1. monoclinic Li3PaSe4 [P2/c, No. 13], point defect As_Se: the study of a defect (r2SCAN, against HSE06's band edges) defect formation enthalpy at mid-gap E_F under the growth conditions most favourable to the defect 1.10 eV